Calculated properties

Calculations on valence-band holes in Hg$_2$ZnS$_3$ (space group #156) with r2SCAN + spin-orbit coupling (remark: The undoped crystal's own electrons and holes change the coefficient by 10 μV/K or more up to 10¹⁹ per cm³ at 600 K and up to 10¹⁹ at 900 K, and the second set's often at heavier doping and lower temperature too. Those values, of which some even have their sign reversed, hang on the gap, and on giving electrons and holes the same relaxation time. r2SCAN usually makes a gap too narrow. HSE06 gives these bands a gap of 0.97 eV) yield a Seebeck coefficient at 300 K (doping 1e+18 per cm³) of 552 μV/K, a Seebeck coefficient at 300 K (doping 1e+19 per cm³) of 356 μV/K, a Seebeck coefficient at 300 K (doping 1e+20 per cm³) of 171 μV/K and a Seebeck coefficient at 300 K (doping 1e+21 per cm³) of 40 μV/K. Calculations on free carriers (electrons) in K$_3$LiP$_2$O$_7$ (space group #20) with r2SCAN + spin-orbit coupling yield a Seebeck coefficient at 300 K (doping 1e+18 per cm³) of -409 μV/K, a Seebeck coefficient at 300 K (doping 1e+19 per cm³) of -217 μV/K and a Seebeck coefficient at 300 K (doping 1e+20 per cm³) of -71 μV/K.